- rhombohedral WMg₃O₆ in R3: r2SCAN cell volume (hexagonal axes, Z = 3) 315.0 Å³
- Nb2RuTe4 in C2/m: r2SCAN cell volume (14 atoms) 323.9 Å³